First-principles data

rhombohedral scandium indium selenide (ScInSe3) in R3m, no. 160 by r2SCAN+rVV10 → volume of the unit cell (hexagonal axes) 374.7 Å³, number of atoms in the cell 15
orthorhombic ordered InP0.5As0.5 in Pmn21, no. 31 by GGA-PBE → unit cell volume 222.5 Å³, number of atoms in the cell 8
triclinic magnesium niobium fluoride (MgNbF6) in P-1, no. 2 by r2SCAN meta-GGA → unit cell volume (8 atoms) 112.1 Å³, volume per atom 14.01 Å³
tetragonal Ni-Be compound NiBe3 in I4/mmm, no. 139 by r2SCAN meta-GGA → conventional cell volume 66.80 Å³, number of atoms in the cell 8